1. Cd2SiS4 [I-42m], P on S's site: the study of a defect (r2SCAN+rVV10, along one configuration coordinate) room-temperature linewidth of the acceptor emission band 0.47 eV, defect electron-phonon coupling strength (Huang-Rhys S) 22.9
2. GeS2 [I-43m], P on S's site: the study of a defect (r2SCAN+rVV10, along one configuration coordinate) room-temperature linewidth of the acceptor emission band 0.37 eV, defect electron-phonon coupling strength (Huang-Rhys S) 10.7